La₄Pb₃ [I4̄3d, #220] by r2SCAN => average self-force constant of La 68 N/m, average self-force constant of Pb 72 N/m
Sn₂S₃ [P2₁/m, #11] by r²SCAN+rVV10 => average self-force constant of Sn 116 N/m, average self-force constant of S 102 N/m